Calculated properties

compound & space group & theory & remark & result \\
\hline
Zn$_4$STe$_3$ & P3m1 & PET-MAD-S 1.6 (machine-learned potential) & - & volume of the conventional unit cell 209.9 Å³; number of formula units Z 1; volume per atom 26.24 Å³ \\
Lu$_2$InSe & R-3m & MS-PBEl & - & unit cell volume (hexagonal axes, 12 atoms) 294.6 Å³ \\
ZrW$_2$N$_3$ & I4/mmm & GGA-PBE & - & unit cell volume 128.9 Å³; number of formula units Z 2 \\
Ag$_2$CuSiS$_2$Se$_2$ & C2 & GGA-PBEsol & - & cell volume (16 atoms) 335.2 Å³ \\
AgLaCu & P4/nmm & optB88-vdW & - & cell volume (Z = 2) 136.8 Å³ \\
Rb$_2$AuH$_5$ & I4mm & WC & - & cell volume 308.2 Å³; number of formula units Z 2 \\
Mn$_2$Zr$_2$CSn$_2$ & I4/mmm & DFT-LDA & doubtful & conventional cell volume (14 atoms) 218.0 Å³ \\
ZrTi$_2$NiSi$_4$ & Pmm2 & GGA-PBEsol & - & unit cell volume 116.3 Å³; number of atoms in the cell 8 \\
ZrCo$_5$ & F-43m & HSE & - & unit cell volume (Z = 4) 320.8 Å³ \\
LaYCu4Si4 & Cmmm & HISS & - & unit cell volume (20 atoms) 327.3 Å³ \\
Na$_2$IrF$_6$ & P-31m & HISS & - & unit cell volume 120.7 Å³; number of formula units Z 1 \\
TaNbSb2 & C2 & PET-OMat-S+D3(BJ) (machine-learned potential) & - & cell volume V 498.8 Å³; number of atoms in the cell 24 \\
Li2PbSbBi & P4mm & GGA-PBEsol & - & unit cell volume 138.9 Å³; number of atoms in the cell 5; volume per atom 27.77 Å³ \\
HfCu$_2$Si$_2$ & Cmcm & r²SCAN & - & unit-cell volume (Z = 4) 286.4 Å³ \\
MgMnSn & Pnma & r²SCAN & - & conventional cell volume (12 atoms) 255.7 Å³; volume per atom 21.31 Å³ \\
SrBiSbO6 & P312 & r²SCAN+rVV10 & - & cell volume V 135.5 Å³; number of formula units Z 1 \\